Computed values

With r2SCAN, we obtain for Mg4Co7P6 (Im-3m) an unscreened plasma frequency of 2.07 eV, a r.m.s. Fermi speed of 2.43 ×10⁵ m/s and a bulk resistivity × electron mean free path of 30.0 ×10⁻¹⁶ Ω m². With r2SCAN, we obtain for LaFe2GeP (I4mm) an unscreened plasma frequency of 2.04 eV, a r.m.s. Fermi speed of 3.00 ×10⁵ m/s, a bulk resistivity × electron mean free path of 38.4 ×10⁻¹⁶ Ω m², a smallest principal plasma frequency of 1.76 eV, a largest principal plasma frequency of 2.51 eV and a figure of merit ρλ along the optimal transport axis of 28.5 ×10⁻¹⁶ Ω m². Calculations on Y4IrSe2S (Imma) with r2SCAN yield an unscreened plasma frequency of 2.85 eV, a r.m.s. Fermi speed of 3.47 ×10⁵ m/s, a bulk resistivity × electron mean free path of 22.4 ×10⁻¹⁶ Ω m², a smallest principal plasma frequency of 2.71 eV, a largest principal plasma frequency of 2.93 eV and a figure of merit ρλ along the optimal transport axis of 20.7 ×10⁻¹⁶ Ω m². With r2SCAN, we obtain for Mg2CoZn (Imm2) an unscreened plasma frequency of 3.23 eV, a r.m.s. Fermi speed of 4.66 ×10⁵ m/s, a bulk resistivity × electron mean free path of 24.2 ×10⁻¹⁶ Ω m², a smallest principal plasma frequency of 3.04 eV, a largest principal plasma frequency of 3.51 eV and a figure of merit ρλ along the optimal transport axis of 22.4 ×10⁻¹⁶ Ω m².